Compound & Symmetry & Case & Functional & Result \\
\hline
Co$_{3}$Fe$_{3}$Ni & No. 107 & +2.4% biaxial strain in the (110) plane, other dimensions held & PBEsol & calculated band gap 0.00 eV \\
BiInS$_{3}$ & No. 62 & - & r2SCAN + spin-orbit coupling & undoped Seebeck coefficient with scattering by density of states (900 K) -779 μV/K \\